Simulation summary

Within r2SCAN+U, CaLaFeVO6 [Pc] is found to have a zz component of the Ca electric-field-gradient tensor in its principal axis system of -1.78 ×10²¹ V/m², a Ca-site field-gradient asymmetry parameter of 0.81, a Ca NQCC (absolute value) of 1.76 MHz, a highest Ca NQR frequency of 0.350 MHz, a zz component of the La electric-field-gradient tensor in its principal axis system of 9.40 ×10²¹ V/m² and a La-site field-gradient asymmetry parameter of 0.90.
Ca2Ge3MgZn4 [#115] was studied in DFT-r2SCAN, where its zz component of the Ca electric-field-gradient tensor in its principal axis system equals -1.31 ×10²¹ V/m², its Ca-site field-gradient asymmetry parameter equals 0.87, its Ca NQCC (absolute value) equals 1.30 MHz, its highest Ca NQR frequency equals 0.255 MHz, its zz component of the Mg electric-field-gradient tensor in its principal axis system equals -1.66 ×10²¹ V/m² and its Mg-site field-gradient asymmetry parameter equals 0.00.
Within r2SCAN+rVV10, C13H12N2O [#2] is found to have a zz component of the O electric-field-gradient tensor in its principal axis system of -15.8 ×10²¹ V/m², an O-site field-gradient asymmetry parameter of 0.14, an O NQCC (absolute value) of 9.77 MHz and a highest O NQR frequency of 2.92 MHz.
Within r2SCAN+rVV10, AlBa2MgTe5 [#36] is found to have a zz component of the Mg electric-field-gradient tensor in its principal axis system of 0.56 ×10²¹ V/m², a Mg-site field-gradient asymmetry parameter of 0.14, a Mg NQCC (absolute value) of 2.69 MHz, a highest Mg NQR frequency of 0.803 MHz, a zz component of the Al electric-field-gradient tensor in its principal axis system of -0.90 ×10²¹ V/m² and an Al-site field-gradient asymmetry parameter of 0.35.
Co6Ga5Sc [#65] was studied in DFT-r2SCAN, where its zz component of the Sc electric-field-gradient tensor in its principal axis system equals -0.06 ×10²¹ V/m², its Sc-site field-gradient asymmetry parameter equals 0.70, its Sc NQCC (absolute value) equals 0.333 MHz and its highest Sc NQR frequency equals 0.068 MHz.
B2Ir2Rh [#11] was studied in DFT-r2SCAN, where its zz component of the Rh electric-field-gradient tensor in its principal axis system equals 1.35 ×10²¹ V/m².
Within r2SCAN+rVV10, AsBaS4Tl [#11] is found to have a zz component of the Tl electric-field-gradient tensor in its principal axis system of -3.30 ×10²¹ V/m², a Tl-site field-gradient asymmetry parameter of 0.84, a zz component of the Ba electric-field-gradient tensor in its principal axis system of -6.84 ×10²¹ V/m², a Ba-site field-gradient asymmetry parameter of 0.08, a Ba NQCC (absolute value) of 39.0 MHz and a highest Ba NQR frequency of 19.5 MHz.
Within DFT-r2SCAN, Ni5P2Pd [#71] is found to have a zz component of the P electric-field-gradient tensor in its principal axis system of -3.64 ×10²¹ V/m² and a P-site field-gradient asymmetry parameter of 0.94.
Within DFT-r2SCAN, Sr2Pt4AgSi3 [P-4m2] is found to have a zz component of the Sr electric-field-gradient tensor in its principal axis system of 2.59 ×10²¹ V/m², a Sr-site field-gradient asymmetry parameter of 0.51, a Sr NQCC (absolute value) of 19.1 MHz, a highest Sr NQR frequency of 3.11 MHz, a zz component of the Ag electric-field-gradient tensor in its principal axis system of 4.22 ×10²¹ V/m² and an Ag-site field-gradient asymmetry parameter of 0.00.
Within DFT-r2SCAN, Mg5Rb2Tl3 [#139] is found to have a zz component of the Rb electric-field-gradient tensor in its principal axis system of 0.37 ×10²¹ V/m², a Rb-site field-gradient asymmetry parameter of 0.00, a Rb NQCC (absolute value) of 1.19 MHz and a highest Rb NQR frequency of 0.595 MHz.
La2N6PuU [#14] was studied in DFT-r2SCAN, where its zz component of the La electric-field-gradient tensor in its principal axis system equals -11.0 ×10²¹ V/m², its La-site field-gradient asymmetry parameter equals 0.28, its La NQCC (absolute value) equals 54.8 MHz and its highest La NQR frequency equals 11.6 MHz.
Within r2SCAN+rVV10, Ag2GaGeSe4 [#82] is found to have a zz component of the Ga electric-field-gradient tensor in its principal axis system of 0.37 ×10²¹ V/m², a Ga-site field-gradient asymmetry parameter of 0.00, a Ga NQCC (absolute value) of 1.52 MHz, a highest Ga NQR frequency of 0.759 MHz, a zz component of the Ge electric-field-gradient tensor in its principal axis system of -0.45 ×10²¹ V/m² and a Ge-site field-gradient asymmetry parameter of 0.00.
AlO6SnTa [#163] was studied in DFT-r2SCAN, where its zz component of the Ta electric-field-gradient tensor in its principal axis system equals 16.6 ×10²¹ V/m², its Ta-site field-gradient asymmetry parameter equals 0.00, its Ta NQCC (absolute value) equals 1272 MHz, its highest Ta NQR frequency equals 273 MHz, its zz component of the O electric-field-gradient tensor in its principal axis system equals 7.25 ×10²¹ V/m² and its O-site field-gradient asymmetry parameter equals 0.57.
NaLi2AsO4 [Pmn21] was studied in DFT-r2SCAN, where its zz component of the Na electric-field-gradient tensor in its principal axis system equals -1.38 ×10²¹ V/m², its Na-site field-gradient asymmetry parameter equals 0.51, its Na NQCC (absolute value) equals 3.47 MHz, its highest Na NQR frequency equals 1.81 MHz, its zz component of the Li electric-field-gradient tensor in its principal axis system equals 0.074 ×10²¹ V/m² and its Li-site field-gradient asymmetry parameter equals 0.81.
MoO6SbSr [#163] was studied in r2SCAN+U, where its zz component of the Sr electric-field-gradient tensor in its principal axis system equals -0.58 ×10²¹ V/m², its Sr-site field-gradient asymmetry parameter equals 0.03, its Sr NQCC (absolute value) equals 4.24 MHz, its highest Sr NQR frequency equals 0.707 MHz, its zz component of the Mo electric-field-gradient tensor in its principal axis system equals -15.5 ×10²¹ V/m² and its Mo-site field-gradient asymmetry parameter equals 0.06.
Ca3NiSn4 [#59] was studied in DFT-r2SCAN, where its zz component of the Ni electric-field-gradient tensor in its principal axis system equals 0.76 ×10²¹ V/m², its Ni-site field-gradient asymmetry parameter equals 0.81, its Ni NQCC (absolute value) equals 2.97 MHz and its highest Ni NQR frequency equals 1.64 MHz.
Within r2SCAN+rVV10, K2PdSe2 [#71] is found to have a zz component of the K electric-field-gradient tensor in its principal axis system of 1.42 ×10²¹ V/m², a K-site field-gradient asymmetry parameter of 0.45, a K NQCC (absolute value) of 2.07 MHz, a highest K NQR frequency of 1.07 MHz, a zz component of the Se electric-field-gradient tensor in its principal axis system of -20.9 ×10²¹ V/m² and a Se-site field-gradient asymmetry parameter of 0.17.
AgAu3In3Pd2 [#189] was studied in DFT-r2SCAN, where its zz component of the Pd electric-field-gradient tensor in its principal axis system equals 1.97 ×10²¹ V/m², its Pd-site field-gradient asymmetry parameter equals 0.00, its Pd NQCC (absolute value) equals 31.4 MHz, its highest Pd NQR frequency equals 9.41 MHz and its Ag-site field-gradient asymmetry parameter equals 0.00.
AgCuRh [#129] was studied in DFT-r2SCAN, where its zz component of the Ag electric-field-gradient tensor in its principal axis system equals 0.98 ×10²¹ V/m² and its Ag-site field-gradient asymmetry parameter equals 0.00.
AsCaPd [#109] was studied in DFT-r2SCAN, where its zz component of the Ca electric-field-gradient tensor in its principal axis system equals -0.43 ×10²¹ V/m², its Ca-site field-gradient asymmetry parameter equals 0.95, its Ca NQCC (absolute value) equals 0.419 MHz, its highest Ca NQR frequency equals 0.081 MHz, its zz component of the As electric-field-gradient tensor in its principal axis system equals -2.78 ×10²¹ V/m² and its As-site field-gradient asymmetry parameter equals 0.71.
Within r2SCAN+rVV10, Cl9Mg2Rb3Sn [#164] is found to have a zz component of the Mg electric-field-gradient tensor in its principal axis system of 0.063 ×10²¹ V/m², a Mg-site field-gradient asymmetry parameter of 0.00, a Mg NQCC (absolute value) of 0.302 MHz, a highest Mg NQR frequency of 0.091 MHz, a zz component of the Sn electric-field-gradient tensor in its principal axis system of -0.90 ×10²¹ V/m² and a Sn-site field-gradient asymmetry parameter of 0.00.
Within DFT-r2SCAN, BaCo2P2 [P3221] is found to have a zz component of the Ba electric-field-gradient tensor in its principal axis system of 9.03 ×10²¹ V/m², a Ba-site field-gradient asymmetry parameter of 0.51, a Ba NQCC (absolute value) of 51.5 MHz, a highest Ba NQR frequency of 26.9 MHz, a zz component of the P electric-field-gradient tensor in its principal axis system of 1.77 ×10²¹ V/m² and a P-site field-gradient asymmetry parameter of 0.77.
Within r2SCAN+U, F6MoRbTl2 [#14] is found to have a zz component of the Rb electric-field-gradient tensor in its principal axis system of -5.79 ×10²¹ V/m², a Rb-site field-gradient asymmetry parameter of 0.22, a Rb NQCC (absolute value) of 18.7 MHz, a highest Rb NQR frequency of 9.43 MHz, a zz component of the Tl electric-field-gradient tensor in its principal axis system of -3.24 ×10²¹ V/m² and a Tl-site field-gradient asymmetry parameter of 0.94.
β-HTa2 was studied in DFT-r2SCAN, where its zz component of the Ta electric-field-gradient tensor in its principal axis system equals -8.95 ×10²¹ V/m², its Ta-site field-gradient asymmetry parameter equals 0.55, its Ta NQCC (absolute value) equals 686 MHz, its highest Ta NQR frequency equals 142 MHz, its zz component of the H electric-field-gradient tensor in its principal axis system equals -0.47 ×10²¹ V/m² and its H-site field-gradient asymmetry parameter equals 0.33.
Within DFT-r2SCAN, LaNiCu [P-6m2] is found to have a zz component of the La electric-field-gradient tensor in its principal axis system of -3.32 ×10²¹ V/m², a La-site field-gradient asymmetry parameter of 0.00, a La NQCC (absolute value) of 16.5 MHz, a highest La NQR frequency of 3.54 MHz, a zz component of the Ni electric-field-gradient tensor in its principal axis system of 3.73 ×10²¹ V/m² and a Ni-site field-gradient asymmetry parameter of 0.00.
Within DFT-r2SCAN, MgO6PtSr2 [#148] is found to have a zz component of the Sr electric-field-gradient tensor in its principal axis system of 1.83 ×10²¹ V/m², a Sr-site field-gradient asymmetry parameter of 0.00, a Sr NQCC (absolute value) of 13.5 MHz, a highest Sr NQR frequency of 2.25 MHz, a zz component of the Mg electric-field-gradient tensor in its principal axis system of 0.14 ×10²¹ V/m² and a Mg-site field-gradient asymmetry parameter of 0.00.
Li2FeW2O8 [P-1] was studied in r2SCAN+U, where its zz component of the W electric-field-gradient tensor in its principal axis system equals 23.7 ×10²¹ V/m² and its W-site field-gradient asymmetry parameter equals 0.52.
BaIn3Sn [#63] was studied in DFT-r2SCAN, where its zz component of the Ba electric-field-gradient tensor in its principal axis system equals 1.49 ×10²¹ V/m², its Ba-site field-gradient asymmetry parameter equals 0.17, its Ba NQCC (absolute value) equals 8.52 MHz, its highest Ba NQR frequency equals 4.28 MHz, its zz component of the Sn electric-field-gradient tensor in its principal axis system equals 2.27 ×10²¹ V/m² and its Sn-site field-gradient asymmetry parameter equals 0.59.
AgCaF6Zn [#102] was studied in DFT-r2SCAN, where its zz component of the Zn electric-field-gradient tensor in its principal axis system equals -3.70 ×10²¹ V/m², its Zn-site field-gradient asymmetry parameter equals 0.73, its Zn NQCC (absolute value) equals 10.9 MHz and its highest Zn NQR frequency equals 3.02 MHz.
Within r2SCAN+rVV10, C21H14O2S [P21] is found to have a zz component of the S electric-field-gradient tensor in its principal axis system of -22.1 ×10²¹ V/m², a S-site field-gradient asymmetry parameter of 0.80, a S NQCC (absolute value) of 37.1 MHz and a highest S NQR frequency of 20.5 MHz.
As4Si2Sn [#111] was studied in DFT-r2SCAN, where its zz component of the Sn electric-field-gradient tensor in its principal axis system equals -2.72 ×10²¹ V/m², its Sn-site field-gradient asymmetry parameter equals 0.00, its zz component of the Si electric-field-gradient tensor in its principal axis system equals 0.33 ×10²¹ V/m², its Si-site field-gradient asymmetry parameter equals 0.66, its zz component of the As electric-field-gradient tensor in its principal axis system equals -9.32 ×10²¹ V/m² and its As-site field-gradient asymmetry parameter equals 0.03.
Within r2SCAN+U, Cu2F8Sb [#12] is found to have a zz component of the Cu electric-field-gradient tensor in its principal axis system of -9.40 ×10²¹ V/m², a Cu-site field-gradient asymmetry parameter of 0.25, a Cu NQCC (absolute value) of 50.0 MHz, a highest Cu NQR frequency of 25.2 MHz, a zz component of the Sb electric-field-gradient tensor in its principal axis system of 8.85 ×10²¹ V/m² and a Sb-site field-gradient asymmetry parameter of 0.33.